Crystal  Space group  Functional  Result
triclinic Bi4O7  P-1  HSE06  unit cell volume 345.0 Å³; number of atoms in the cell 22
monoclinic Cu3AlIn2Se6  C2  r2SCAN+D3(BJ)  unit cell volume (Z = 2) 542.3 Å³; volume per atom 22.59 Å³